{"formula": "CsCl-type SnSb", "sg": "Pm-3m", "xc": "PBEsol", "volume of the unit cell [Å³]": 52.43, "number of atoms in the cell": 2}
{"formula": "Ni2MnIn", "sg": "Fm-3m", "xc": "PBE0", "cell volume [Å³]": 228.3, "number of formula units Z": 4, "volume per atom [Å³]": 14.27}
{"formula": "chromium molybdenum fluoride (CrMoF6)", "sg": "P21/c", "xc": "r2SCAN", "cell volume (16 atoms) [Å³]": 204.3}
{"formula": "barium bismuth oxide (Ba3Bi4O12)", "sg": "Im-3m", "xc": "r2SCAN", "volume of the unit cell [Å³]": 628.1, "number of formula units Z": 2, "volume per atom [Å³]": 16.53}